Mg3PdIn3Ge2 (P-62m) | r2SCAN | mean Bader effective charge QB of Mg: 1.58 e | mean Bader effective charge QB of Pd: -1.62 e | mean Bader effective charge QB of In: 0.05 e | mean Bader effective charge QB of Ge: -1.63 e
zinc metagermanate (Amm2, #38) | r2SCAN | mean Bader effective charge QB of Zn: 1.41 e | mean Bader effective charge QB of Ge: 2.46 e | mean Bader effective charge QB of O: -1.29 e